formula, space group, functional, result
SiSn, No. 6, DFT (PBEsol), cell volume V (8 atoms) 213.9 Å³
Cd2Al, No. 71, r2SCAN meta-GGA, cell volume V (6 atoms) 121.1 Å³
Bi4Se4Br3Cl, No. 8, PET-MAD-S 1.6+D3(BJ) (machine-learned potential), cell volume V 743.1 Å³; number of formula units Z 2
Cu2BiSbS2Cl4, No. 38, PBEsol+D3(BJ), cell volume V (Z = 2) 396.2 Å³; volume per atom 19.81 Å³
ZnAl2SnO6, No. 164, r2SCAN+D3(BJ), cell volume V 110.8 Å³; number of formula units Z 1; volume per atom 11.08 Å³
CoMnO2, No. 33, r2SCAN+U, cell volume V (Z = 4) 201.8 Å³
NdBi2O4Cl, No. 123, r2SCAN meta-GGA, cell volume V (Z = 1) 140.1 Å³
MgPt2Al, No. 123, DFT (PBEsol), cell volume V 59.47 Å³; number of atoms in the cell 4; volume per atom 14.87 Å³
Pb3ZnSSe3, Cm, HSE06 hybrid DFT, cell volume V 459.8 Å³; number of formula units Z 2
Sb2Br9, No. 164, r2SCAN+rVV10, cell volume V (11 atoms) 441.2 Å³
ScIrAs, No. 189, r2SCAN meta-GGA, cell volume V 147.7 Å³; number of atoms in the cell 9
Cd2SeTe, No. 160, PET-OMat-S (machine-learned potential), "cell volume V (hexagonal axes, 24 atoms) 792.9 Å³"
ZnSnAs2 (zinc tin arsenide), No. 115, r2SCAN meta-GGA, cell volume V 101.0 Å³; number of formula units Z 1
PbSi5C6, No. 156, DFT (PBEsol), cell volume V (Z = 1) 137.7 Å³
TaTiN2, P-62m, DFT-LDA, cell volume V 118.9 Å³; number of formula units Z 3
CuGaO2, P4mm, rev-vdW-DF2, cell volume V 49.96 Å³; number of atoms in the cell 4; volume per atom 12.49 Å³
TlScF4, No. 140, r2SCAN meta-GGA, cell volume V (Z = 4) 400.3 Å³
2H-germanium, -, PET-MAD-S 1.6 (machine-learned potential), cell volume V 92.12 Å³; number of atoms in the cell 4
Zr6C2O, No. 136, HSE06 hybrid DFT, cell volume V (Z = 2) 297.5 Å³
YWN2, No. 62, r2SCAN meta-GGA, cell volume V (Z = 4) 191.5 Å³
spinel zirconium(IV) nitride, -, WC, cell volume V (Z = 8) 745.7 Å³; volume per atom 13.32 Å³
Fe5GaAl4, P4/mmm, SevenNet-l3i5 (machine-learned potential), cell volume V 119.1 Å³; number of formula units Z 1; volume per atom 11.91 Å³
IrRhZnIn, No. 215, BEEF-vdW, cell volume V (Z = 4) 251.2 Å³; volume per atom 15.70 Å³
Ba2NiPt6Si, No. 166, r2SCAN meta-GGA, "cell volume V (hexagonal axes, 30 atoms) 616.8 Å³"